Calculated properties

We ran DFT-r2SCAN on trigonal Cu$_2$LiSe$_2$ (P$\bar{3}$m1) and found that its cell volume per atom is 17.5 Å^3/atom.

We ran DFT-r2SCAN on orthorhombic Au$_2$CeIn$_4$ (Pnma) and found that its PDOS(E$_F$) of cerium 5d orbitals per eV per atom of Ce is 0.49, its PDOS(E$_F$) of cerium 4f orbitals per eV per atom of Ce is 0.49, its PDOS(E$_F$) of gold 5d orbitals per eV per atom of Au is 0.060, its PDOS(E$_F$) of indium 5s orbitals per eV per atom of In is 0.064 and its PDOS(E$_F$) of indium 5p orbitals per eV per atom of In is 0.22.